crystal; symmetry; case; method; result
trigonal VZnNaF6; P-31c; -; r2SCAN+U; Curie-Weiss temperature θCW -0.65 K
trigonal AlB2N3; P3m1; -; r2SCAN; "lowest q = 0 optical phonon frequency ν_opt (minus sign if imaginary) 247.2 cm^-1; orientation-averaged phonon thermal conductivity at 300 K 107.7 W/m·K; lattice thermal conductivity perpendicular to the c axis at 300 K 118.3 W/m·K; lattice thermal conductivity (κxx + κyy + κzz)/3 at 300 K with one isotope per element 114.6 W/m·K"
YZnSbO; P4/nmm; -; HSE06; calculated bandgap energy 0.78 eV
Zn2Ti Laves phase; -; spin-unpolarized; r2SCAN; "D_calc 6.75 g/cm^3; energy of cohesion 2.76 eV/atom; electronic density of states at the Fermi level N(EF) 1.249 per eV per atom"
orthorhombic Ni4DySi; Cmmm; -; r2SCAN; "volume-normalised absorption cross-section of a small spherical particle in water over 400–700 nm 22 μm²/μm³; volume-normalised absorption cross-section of a small spherical particle in water over 700–1350 nm 4.2 μm²/μm³"
rhombohedral BaBiO3; R-3; (10-10) surface, 7.1 Å film; AM05; surface ionization energy 4.71 eV
orthorhombic InPbNa2Cl5; Cmc21; -; r2SCAN+rVV10; "nearest-neighbour Na–Cl distance 2.67 Å; nearest-neighbour Pb–Cl distance 2.82 Å; nearest-neighbour In–Cl distance 2.86 Å"
orthorhombic RuHoB4; Pbam; -; r2SCAN; "5d-projected local density of states at the Fermi level per eV per holmium atom 0.11; 4d-projected local density of states at the Fermi level per eV per ruthenium atom 0.38; 2p-projected local density of states at the Fermi level per eV per boron atom 0.071"